Compound, Space group, Method, Result
La4ZnGeO, "Cmcm, no. 63", r²SCAN, hull distance 85 meV per atom; atomization energy per atom 4.64 eV/atom; N(EF) 0.81 per eV per atom; band-structure Sommerfeld coefficient γ_band 13.30 mJ/(mol K²); density ρ 6.18 g/cc
Nb2FeRh5, "Pbam, no. 55", r²SCAN, hull distance 4 meV per atom; atomization energy per atom 6.08 eV/atom; N(EF) 0.41 per eV per atom; band-structure Sommerfeld coefficient γ_band 7.76 mJ/(mol K²); density ρ 10.93 g/cc
Co6RhPt, "P-6m2, no. 187", r²SCAN, hull distance 17 meV per atom; atomization energy per atom 4.98 eV/atom; N(EF) 0.81 per eV per atom; band-structure Sommerfeld coefficient γ_band 15.28 mJ/(mol K²); density ρ 11.44 g/cc; DFT+SOC formation energy -0.048 eV/atom
Fe6Ge2C, "P4/mmm, no. 123", r²SCAN, hull distance 155 meV per atom; atomization energy per atom 4.73 eV/atom; N(EF) 0.46 per eV per atom; band-structure Sommerfeld coefficient γ_band 9.81 mJ/(mol K²); density ρ 7.78 g/cc